DFT results

Compound, Space group, Functional, Result
orthorhombic Pt3Cd3Ga2 intermetallic, Pmm2, PET-OMat-S (machine-learned potential), volume of the conventional unit cell 144.5 Å³; number of atoms in the cell 8
hexagonal Lu2CN2O2, P63/mmc, PBEsol, volume of the unit cell (Z = 2) 180.9 Å³